DFT-HSE06 predicts that V₈O₁₅ (P1̄) has a calculated band gap of 0.79 eV. DFT-HSE06 gives PbGa₂Al₃TaO₁₁ (P6₃mc) a calculated band gap of 5.14 eV.